Computed values

Within the RPA on the bulk modulus (on r2SCAN's orbitals), TiCoBi [F-43m] is found to have a bulk modulus in the random-phase approximation of 128 GPa.